First-principles data

With HSE, we obtain for C18H20N6O10 (space group C2) a theoretical band-gap energy of 2.88 eV.

Calculations on the Y3Ru4Ge13 (210) surface (space group Pm-3n, no. 223) (terminated by Ge (out of 3 Ge) over Ge and 4 Ge) with r²SCAN yield a vacuum work function of 4.17 eV.

Calculations on S_O–Sn_Zn in wurtzite zinc oxide (space group P63mc, no. 186) with r²SCAN yield a binding energy of the complex (> 0 is attractive) for (S_O–Sn_Zn)^2+ formed from S_O^0 + Sn_Zn^2+ of 0.00 eV.

With GGA-PBEsol, we obtain for cubic CsYbCl3 (+0.8% uniaxial strain along [110]) a static dielectric constant of 9.4.

With r²SCAN+rVV10, we obtain for BiAsSe3 (space group Pnma, no. 62) (temperature: 300) a largest principal value of the r2SCAN BTE lattice thermal conductivity tensor at 300 K of 2.10 W m⁻¹ K⁻¹, an isotopically pure average lattice thermal conductivity at 300 K (r2SCAN, BTE) of 1.05 W m⁻¹ K⁻¹, a 4-phonon to total scattering rate ratio for heat-carrying modes (phonon BTE, r2SCAN, 300 K) of 8.2 % and a cutoff MFP giving half of the total lattice thermal conductivity at 300 K by the BTE with the r2SCAN meta-GGA of 12.7 nm.

Calculations on free holes in Ag9GaS6 (space group P1, no. 1) with r²SCAN+SOC (remark: The undoped crystal's own electrons and holes change the coefficient by 10 μV/K or more up to 10¹⁹ per cm³ at 600 K and up to 10²⁰ at 900 K, and the second set's often at heavier doping and lower temperature too. Those values, of which some even have their sign reversed, hang on the gap, and on giving electrons and holes the same relaxation time. r2SCAN usually makes a gap too narrow. HSE06 gives these bands a gap of 0.89 eV) yield a 600 K Seebeck coefficient when doped to 1e+18 carriers per cubic centimeter of -185 uV/K, a 600 K Seebeck coefficient when doped to 1e+19 carriers per cubic centimeter of 393 uV/K, a 600 K Seebeck coefficient when doped to 1e+20 carriers per cubic centimeter of 297 uV/K and a 600 K Seebeck coefficient when doped to 1e+21 carriers per cubic centimeter of 133 uV/K.

Calculations on mobile electrons in Ba5SeS4 (space group Immm, no. 71) with HSE06+SOC yield a 900 K Seebeck coefficient when doped to 1e+18 carriers per cubic centimeter of -642 uV/K, a 900 K Seebeck coefficient when doped to 1e+19 carriers per cubic centimeter of -444 uV/K, a 900 K Seebeck coefficient when doped to 1e+20 carriers per cubic centimeter of -251 uV/K and a 900 K Seebeck coefficient when doped to 1e+21 carriers per cubic centimeter of -92 uV/K.

Calculations on TaPd2 (space group Immm) (at 600 K) with r²SCAN (remark: metallic, and in good metals electrons carry most of the heat; by r2SCAN, their part is 47 W/(m K) at 300 K; the lattice part leaves out scattering by electrons, so may be too high) yield a lattice thermal conductivity along the a axis of 5.5 W m⁻¹ K⁻¹, a lattice thermal conductivity along [010] of 5.4 W m⁻¹ K⁻¹ and a κL along c of 4.2 W m⁻¹ K⁻¹.

With r²SCAN, we obtain for Cu2CdSiTe2S2 (space group C2) a frequency of the highest polar LO mode of 483 cm⁻¹.

With r²SCAN+U, we obtain for MgV5O10 (space group P1) a net magnetization of 0.44 μB per atom.

With HSE, we obtain for ScZr3N (space group Pm-3m, no. 221) a ΔEf of -0.74 eV per atom.

Calculations on Ba8N4BrClI2 (space group P2/m) with HSE (remark: doubtful) yield a harmonic mean of the directional hole effective masses of 1.619 m₀.

Calculations on the V3Au2 (101) surface (space group I4/mmm, no. 139) (terminated by a half layer of Au over V) with r²SCAN yield a vacuum work function of 3.96 eV.

Calculations on mobile electrons in Zr2Ni2AlSb (space group I-42d, no. 122) with HSE06+SOC yield a 600 K Seebeck coefficient when doped to 1e+18 carriers per cubic centimeter of -597 uV/K, a 600 K Seebeck coefficient when doped to 1e+19 carriers per cubic centimeter of -425 uV/K, a 600 K Seebeck coefficient when doped to 1e+20 carriers per cubic centimeter of -234 uV/K and a 600 K Seebeck coefficient when doped to 1e+21 carriers per cubic centimeter of -77 uV/K.

Calculations on C20H14O2 (space group P-1, no. 2) with r²SCAN+rVV10 yield a m*_DOS (electrons) of 2.4 m₀, a 300 K effective density of conduction-band states NC of 9.4e+19 cm^-3, an energy separation between the two lowest conduction bands of 0.85 eV, a hole effective mass mp* of 8.5 m₀, a valence-band density-of-states effective mass of 10 m₀ and an effective valence band density of states (300 K) of 8.3e+20 cm^-3.

Calculations on CoSiO3 (space group Pbca) with HSE yield an optical permittivity ε_opt of 3.19, an index of refraction of 1.79, a birefringence of 0.015, a below-bandgap Fresnel reflectance of 0.080 and an optical polarizability of 5.36 Å³ per formula unit.

With r²SCAN, we obtain for Ti2VAl (space group Cmcm, no. 63) a site-projected magnetic moment of Ti of -0.16 μ_B, a site-projected magnetic moment of V of 1.94 μ_B and a site-projected magnetic moment of Al of -0.03 μ_B.

Calculations on Sr2CdGeN (space group P21/m, no. 11) with GGA-PBEsol yield a Debye temperature from elastic constants of 256.4 K.

Calculations on Zn_Cu in Cu2MgSiSe3S (space group Cm, no. 8) (in the growth that favours it most) with r²SCAN with HSE06 band edges (remark: further charges may be stable) yield a formation energy in the +1 charge state with the Fermi level at the valence band maximum of -0.26 eV and a formation energy in the -1 charge state with the Fermi level at the valence band maximum of 4.27 eV.

With r²SCAN+rVV10 with HSE06 band edges, we obtain for a SnO(001) (P4/nmm)/Zr2N2S(0001) (P63/mmc) heterostructure a valence band discontinuity ΔEv (positive if higher in SnO) of 1.04 eV and a conduction band discontinuity ΔEc (positive if higher in SnO) of -0.15 eV.

With r²SCAN, we obtain for SrCa3Cu4N4 (space group P-42m, no. 111) a compression modulus of 99 GPa.

With GGA-PBEsol, we obtain for Lu2Zr2Ag (space group I4/mmm, no. 139) (remark: without LO-TO splitting) a top zone-centre optical mode of 169 cm⁻¹.

With r²SCAN, we obtain for BaHgGe2O6 (space group P-1, no. 2) a ρ_calc of 5.98 g/cm³, an energy above the convex hull of competing phases of 5 meV atom⁻¹ and a cohesive energy of 4.62 eV per atom.

Calculations on Re4Ge7 (space group P-4c2, no. 116) with HSE yield a theoretical minimum direct band gap of 1.36 eV, a theoretical SOC-corrected band gap of 1.25 eV and a theoretical minimum direct band gap with spin-orbit coupling of 1.25 eV.